Computed values

PBEsol+DMFT gives ZrTi2Co6P6 (space group Fmmm) a Sommerfeld coefficient γ of 56.25 mJ/(mol K²). r²SCAN predicts that Co6MoNb (space group No. 25) has a formation energy relative to the convex hull of 84 meV per atom, a cohesion energy of 5.01 eV/atom, a total DOS at the Fermi energy of 0.56 per eV per atom, a band-structure Sommerfeld coefficient γ_band of 10.56 mJ/(mol K²) and a mass density of 9.27 g cm⁻³. r²SCAN gives Pt5Pu (space group No. 191) a formation energy relative to the convex hull of 0.0 meV per atom, a cohesion energy of 5.95 eV/atom, a total DOS at the Fermi energy of 0.87 per eV per atom, a band-structure Sommerfeld coefficient γ_band of 12.24 mJ/(mol K²), a mass density of 18.46 g cm⁻³ and an E_form (SOC) of -0.656 eV/atom. As measured, Pt5Pu (phase not stated) has a formation enthalpy of -265 kJ/mol (298 K, Knudsen effusion mass spectrometry). PBEsol+DMFT predicts that CoIn (space group No. 221) has a Sommerfeld coefficient γ of 9.876 mJ/(mol K²). PBEsol+DMFT gives C3TaTiV (space group No. 44) a Sommerfeld coefficient γ of 5.934 mJ/(mol K²). r²SCAN+U predicts that AlCrO6Ti (space group No. 102) has a formation energy relative to the convex hull of 99 meV per atom, a total DOS at the Fermi energy of 0.05 per eV per atom, a band-structure Sommerfeld coefficient γ_band of 0.99 mJ/(mol K²) and a mass density of 4.31 g cm⁻³. r²SCAN+rVV10 predicts that AuBi2K2Rb3 (space group No. 166) has a Cv (T = 50 K) of 140.8 J/(mol K), a Cv (T = 100 K) of 180.0 J/(mol K), a Cv (T = 200 K) of 194.4 J/(mol K), a Cv (T = 298 K) of 196.8 J/(mol K), a Cv (T = 600 K) of 199.2 J/(mol K) and a Cv (T = 1000 K) of 199.2 J/(mol K). GGA-PBEsol predicts that Ga3AlBAs5 (space group Imm2) has a softest optical mode frequency at q = 0 (negative if unstable) of 59.58 cm^-1, a direction-averaged CLTE at room temperature of 4.745 10⁻⁶/K, a mode-averaged Grüneisen parameter at room temperature of 0.628, a molar heat capacity at constant pressure and 300 K of 223.4 J/(mol K) and a S(298.15 K) of 298.7 J/(mol K). r²SCAN predicts that Ca6InMg2 (space group No. 164) has a formation energy relative to the convex hull of 72 meV per atom, a cohesion energy of 2.18 eV/atom, a total DOS at the Fermi energy of 0.94 per eV per atom, a band-structure Sommerfeld coefficient γ_band of 20.07 mJ/(mol K²) and a mass density of 2.19 g cm⁻³. r²SCAN gives LaRh2B2C (space group I4/mmm) a Cv (T = 50 K) of 25.8 J/(mol K), a Cv (T = 100 K) of 59.4 J/(mol K), a Cv (T = 200 K) of 98.4 J/(mol K), a Cv (T = 298 K) of 117.6 J/(mol K), a Cv (T = 600 K) of 138.0 J/(mol K) and a Cv (T = 1000 K) of 145.2 J/(mol K). PBEsol+DMFT gives CaCoIrSi2 (space group No. 22) (I-4m2-ordered) a Sommerfeld coefficient γ of 4.275 mJ/(mol K²). r²SCAN gives Fe3VZr2 (space group No. 166) a formation energy relative to the convex hull of 5 meV per atom, a cohesion energy of 5.16 eV/atom, a total DOS at the Fermi energy of 0.72 per eV per atom, a band-structure Sommerfeld coefficient γ_band of 10.14 mJ/(mol K²) and a mass density of 7.22 g cm⁻³. r²SCAN predicts that GeMg3N (space group No. 221) has a formation energy relative to the convex hull of 100 meV per atom, a cohesion energy of 3.28 eV/atom, a total DOS at the Fermi energy of 0.59 per eV per atom, a band-structure Sommerfeld coefficient γ_band of 6.90 mJ/(mol K²) and a mass density of 3.48 g cm⁻³. r²SCAN predicts that matlockite-type strontium bromide fluoride (SrBrF) has a Cv (T = 50 K) of 25.8 J/(mol K), a Cv (T = 100 K) of 49.8 J/(mol K), a Cv (T = 200 K) of 66.3 J/(mol K), a Cv (T = 298 K) of 70.5 J/(mol K), a Cv (T = 600 K) of 73.8 J/(mol K) and a Cv (T = 1000 K) of 74.4 J/(mol K). PBEsol+DMFT gives BiNbSi (space group No. 129) a Sommerfeld coefficient γ of 2.421 mJ/(mol K²). r²SCAN predicts that CrMgO6Te (space group No. 163) has a formation energy relative to the convex hull of 162 meV per atom, a cohesion energy of 4.48 eV/atom, a total DOS at the Fermi energy of 0.26 per eV per atom, a band-structure Sommerfeld coefficient γ_band of 5.49 mJ/(mol K²), a mass density of 5.43 g cm⁻³ and an E_form (SOC) of -1.753 eV/atom. r²SCAN predicts that Cu9Al4:Au (18 Au_Cu per 36 Cu sites) has an excess volume relative to the pure elements of -3.08 %, a formation enthalpy of -0.291 eV/atom and an energy with respect to the most stable combination of other phases of -0.020 eV/atom. r²SCAN predicts that AlCuHg2S4 (space group No. 82) has a vibrational contribution to the entropy at 50 K of 56.0 J/(mol K), a vibrational contribution to the entropy at 100 K of 116.0 J/(mol K), a vibrational contribution to the entropy at 200 K of 212.8 J/(mol K), a vibrational contribution to the entropy at 298 K of 281.6 J/(mol K), a vibrational contribution to the entropy at 600 K of 413.6 J/(mol K) and a vibrational contribution to the entropy at 1000 K of 514.4 J/(mol K). r²SCAN gives GaGe3HfSc (space group No. 38) a formation energy relative to the convex hull of 25 meV per atom, a cohesion energy of 4.68 eV/atom, a total DOS at the Fermi energy of 0.37 per eV per atom, a band-structure Sommerfeld coefficient γ_band of 5.22 mJ/(mol K²), a mass density of 7.89 g cm⁻³ and an E_form (SOC) of -0.534 eV/atom. r²SCAN+U gives MnO4SnZn (space group No. 91) a vibrational contribution to the entropy at 50 K of 8.4 J/(mol K), a vibrational contribution to the entropy at 100 K of 35.0 J/(mol K), a vibrational contribution to the entropy at 200 K of 93.1 J/(mol K), a vibrational contribution to the entropy at 298 K of 142.8 J/(mol K), a vibrational contribution to the entropy at 600 K of 249.9 J/(mol K) and a vibrational contribution to the entropy at 1000 K of 336.0 J/(mol K). PBEsol+DMFT gives GeRh2SiSr2 (space group No. 99) a Sommerfeld coefficient γ of 6.930 mJ/(mol K²). r²SCAN predicts that CaPd4Sn12 (space group Im-3) has a formation energy relative to the convex hull of 55 meV per atom, a cohesion energy of 3.68 eV/atom, a total DOS at the Fermi energy of 0.45 per eV per atom, a band-structure Sommerfeld coefficient γ_band of 18.0 mJ/(mol K²), a mass density of 7.42 g cm⁻³ and an E_form (SOC) of -0.287 eV/atom. r²SCAN gives Al4PtSi (space group No. 166) a formation energy relative to the convex hull of 12 meV per atom, a cohesion energy of 4.61 eV/atom, a total DOS at the Fermi energy of 0.29 per eV per atom, a band-structure Sommerfeld coefficient γ_band of 4.14 mJ/(mol K²), a mass density of 5.24 g cm⁻³ and an E_form (SOC) of -0.490 eV/atom. r²SCAN gives beta-triboron silicide (SiB3) a vibrational contribution to the entropy at 50 K of 0.4 J/(mol K), a vibrational contribution to the entropy at 100 K of 4.0 J/(mol K), a vibrational contribution to the entropy at 200 K of 17.6 J/(mol K), a vibrational contribution to the entropy at 298 K of 34.4 J/(mol K), a vibrational contribution to the entropy at 600 K of 82.4 J/(mol K) and a vibrational contribution to the entropy at 1000 K of 127.6 J/(mol K).